DFT results

| Compound | Space group | Functional | Result |
|---|---|---|---|
| tetragonal Y₂Pt₄In₃Si | P4̄m2 | r²SCAN | width of the energy range where the principal components of Re ε differ in sign 0.00 eV; ⟨ε2^inter⟩ (800–2500 nm) 40 |
| FePdPt2 | P4/mmm | r²SCAN | C_abs/V of a small sphere in water (400–700 nm) 12 μm²/μm³; C_abs/V of a small sphere in water (700–1350 nm) 3.1 μm²/μm³ |